Computed values

TiHfPt2Se8 (P2/m) / rev-vdW-DF2 / unit cell volume: 271.9 Å³ / number of atoms in the cell: 12
Nb2Cr3C2 (C2/m, #12) / HSE06 / unit cell volume (14 atoms): 150.7 Å³ / volume per atom: 10.76 Å³
CdZn3Se2Te2 (Pm, #6) / r2SCAN / unit cell volume: 215.6 Å³ / number of atoms in the cell: 8 / volume per atom: 26.95 Å³
Zr4IrTe3 (P-6m2) / r2SCAN / unit cell volume (8 atoms): 188.4 Å³
Mg3BeN2O (P4/mmm, #123) / SevenNet-0 (machine-learned potential) / unit cell volume: 72.98 Å³ / number of atoms in the cell: 7 / volume per atom: 10.43 Å³
NaBaP (P-62m, #189) / r2SCAN / unit cell volume: 256.3 Å³ / number of atoms in the cell: 9
AlTaO4 (P-4m2) / PBE / unit cell volume (6 atoms): 60.26 Å³
In6GaPAs6 (Imm2, #44) / LDA / unit cell volume: 740.3 Å³ / number of formula units Z: 2
Pt4SnSi3S4 (P1, #1) / PBEsol / unit cell volume (12 atoms): 201.4 Å³
AgCu2PS4 (Pmn21, #31) / HSE06 / unit cell volume: 302.2 Å³ / number of atoms in the cell: 16
Si2O3NH (P21) / r2SCAN+rVV10 / unit cell volume: 161.4 Å³ / number of atoms in the cell: 14
EuOs4Sb12 (Im-3, #204) / HSE06+D3 / unit cell volume: 774.9 Å³ / number of atoms in the cell: 34
RbNa2AsO4 (I222, #23) / MACE-MPA-0 (machine-learned potential) / unit cell volume (16 atoms): 265.3 Å³
Zr2Ge (I4/mcm) / HISS / unit cell volume: 237.9 Å³ / number of formula units Z: 4 / volume per atom: 19.82 Å³
ZnIn2PbP4 (I-42m, #121) / r2SCAN / unit cell volume (Z = 2): 397.0 Å³
ordered Sc0.5Ga0.5N (P3m1, #156) / vdW-DF2 / unit cell volume (4 atoms): 56.35 Å³ / volume per atom: 14.09 Å³
HfZr4Cu (P4/mmm) / r2SCAN / unit cell volume (6 atoms): 126.8 Å³
HfC2 (P6/mmm, #191) / PET-OMAD-S (machine-learned potential) / unit cell volume: 27.31 Å³ / number of formula units Z: 1 / volume per atom: 9.103 Å³
dhcp Al (P63/mmc) / MACE-MPA-0 (machine-learned potential) / unit cell volume: 65.85 Å³ / number of atoms in the cell: 4 / volume per atom: 16.46 Å³
Yb4SO3 (Pm-3m, #221) / revTPSS / unit cell volume: 124.8 Å³ / number of formula units Z: 1
YLuO3 (Pm-3m, #221) / r2SCAN / unit cell volume: 73.16 Å³ / number of atoms in the cell: 5
Tl2AlTi(AsO4)3 (P213) / r2SCAN / unit cell volume (76 atoms): 1034 Å³ / volume per atom: 13.61 Å³
ordered CdS0.5Se0.5 (Cm, #8) / Stillinger-Weber (force field) / unit cell volume: 209.9 Å³ / number of atoms in the cell: 8
MgAg7 (Fm-3m, #225) / r2SCAN / unit cell volume: 555.8 Å³ / number of atoms in the cell: 32